Al$_{2}$SiO$_{4}$F$_{2}$ (Pnma), neutral v$_{Si}$, Si-rich
functional: DFT (r2SCAN)
energy of formation with atoms fixed at their unrelaxed positions: 16.13 eV

YSn$_{2}$ (Cmcm), neutral v$_{Y}$, Y-rich
functional: DFT (r2SCAN)
energy of formation with atoms fixed at their unrelaxed positions: 3.79 eV

MoRu7 (P-6m2), neutral Mo vacancy, Mo-rich
functional: DFT (r2SCAN)
energy of formation with atoms fixed at their unrelaxed positions: 3.97 eV

Ag$_{2}$GaAlO$_{4}$ (P$\bar{3}$m1), neutral v$_{Ag}$, Ag-rich
functional: DFT (r2SCAN)
energy of formation with atoms fixed at their unrelaxed positions: 1.80 eV

GeAsTe$_{3}$ (P$\bar{3}$1m), neutral v$_{Ge}$, Ge-rich
functional: r2SCAN+rVV10
energy of formation with atoms fixed at their unrelaxed positions: 2.38 eV
total moment difference (final − initial): 0.0 μ_B

hexagonal yttrium(III) oxide (P$\bar{3}$m1), neutral v$_{O}$, site 1a at 0 0 0, O-rich
functional: DFT (r2SCAN)
energy of formation with atoms fixed at their unrelaxed positions: 6.76 eV
total moment difference (final − initial): 0.0 μ_B

In$_{2}$AlAs$_{3}$ (I$\bar{4}$m2), neutral v$_{Al}$, Al-rich
functional: r2SCAN+rVV10
energy of formation with atoms fixed at their unrelaxed positions: 4.56 eV

Sr$_{2}$Cu$_{2}$CoO$_{2}$S$_{2}$ (I4/mmm), neutral v$_{S}$, S-rich
functional: DFT (r2SCAN)
energy of formation with atoms fixed at their unrelaxed positions: 3.59 eV
total moment difference (final − initial): 0.0 μ_B

Ca$_{3}$Pt$_{2}$Ga$_{2}$ (Pbcm), neutral v$_{Ga}$, site 4d at 0.36 0.59 0.25, Ga-rich
functional: DFT (r2SCAN)
energy of formation with atoms fixed at their unrelaxed positions: 2.17 eV
total moment difference (final − initial): 0.0 μ_B

Mn$_{4}$GaGeC$_{2}$ (P$\bar{6}$m2), neutral v$_{Ga}$, Ga-rich
functional: DFT (r2SCAN)
energy of formation with atoms fixed at their unrelaxed positions: 2.00 eV
total moment difference (final − initial): 0.5 μ_B

LaTa7O19 (P-6c2), neutral O vacancy, site 4h at 1/3 2/3 0.17, O-rich
functional: DFT (r2SCAN)
energy of formation with atoms fixed at their unrelaxed positions: 5.68 eV
total moment difference (final − initial): 0.0 μ_B

ordered ZnTe$_{0.5}$Se$_{0.5}$ (P3m1), neutral v$_{Se}$, Se-rich
functional: r2SCAN+rVV10
energy of formation with atoms fixed at their unrelaxed positions: 4.62 eV
total moment difference (final − initial): 0.0 μ_B

Ba$_{2}$HfS$_{4}$ (I4/mmm), neutral v$_{S}$, site 4e at 0 0 0.16, S-rich
functional: r2SCAN+rVV10
energy of formation with atoms fixed at their unrelaxed positions: 4.16 eV
total moment difference (final − initial): 0.0 μ_B

Mn$_{3}$Pd$_{5}$ (Cmmm), neutral v$_{Mn}$, site 2a at 0 0 0, Mn-rich
functional: DFT (r2SCAN)
energy of formation with atoms fixed at their unrelaxed positions: 2.46 eV
total moment difference (final − initial): 5.1 μ_B

TaRu$_{7}$ (P$\bar{6}$m2), neutral v$_{Ta}$, Ta-rich
functional: DFT (r2SCAN)
energy of formation with atoms fixed at their unrelaxed positions: 4.52 eV
total moment difference (final − initial): 0.0 μ_B

NaCl-type strontia, neutral v$_{O}$, O-rich
functional: DFT (r2SCAN)
energy of formation with atoms fixed at their unrelaxed positions: 7.04 eV
total moment difference (final − initial): 0.0 μ_B

Bi2GeS4 (R-3m), neutral S vacancy, site 6c at 0 0 0.13, S-rich
functional: r2SCAN+rVV10
energy of formation with atoms fixed at their unrelaxed positions: 1.84 eV
total moment difference (final − initial): 0.0 μ_B

orthorhombic CZGS, neutral v$_{S}$, site 2a at 0 0.34 0.87, S-rich
functional: DFT (r2SCAN)
energy of formation with atoms fixed at their unrelaxed positions: 3.21 eV
total moment difference (final − initial): 0.0 μ_B

ruthenarsenite (ruthenium arsenide), neutral v$_{Ru}$, Ru-rich
functional: DFT (r2SCAN)
energy of formation with atoms fixed at their unrelaxed positions: 0.63 eV
total moment difference (final − initial): 0.8 μ_B

PZT 50/50 (Pb$_{2}$ZrTiO$_{6}$) (P4mm), neutral v$_{Zr}$, Zr-rich
functional: DFT (r2SCAN)
energy of formation with atoms fixed at their unrelaxed positions: 18.15 eV

Hf$_{2}$Al$_{3}$ (Fdd2), neutral v$_{Hf}$, Hf-rich
functional: DFT (r2SCAN)
energy of formation with atoms fixed at their unrelaxed positions: 3.72 eV

NbFeP (Pnma), neutral Fe vacancy, Fe-rich
functional: DFT (r2SCAN)
energy of formation with atoms fixed at their unrelaxed positions: 1.22 eV
total moment difference (final − initial): 0.0 μ_B

orthorhombic dicobalt silicide, neutral v$_{Si}$, Si-rich
functional: DFT (r2SCAN)
energy of formation with atoms fixed at their unrelaxed positions: 3.28 eV
total moment difference (final − initial): 4.5 μ_B

lithium borocarbide (LiBC) (P6$_{3}$/mmc), neutral v$_{C}$, C-rich
functional: DFT (r2SCAN)
energy of formation with atoms fixed at their unrelaxed positions: 4.72 eV
total moment difference (final − initial): 0.0 μ_B